Simulation summary

BiNi₂PTe₂ in Pm was studied in revTPSS (remark: doubtful: it includes the strain energy of another functional's geometry), where its E_mix (ref. NiPTe and NiBiTe, both P3m1) equals 13.74 meV per atom.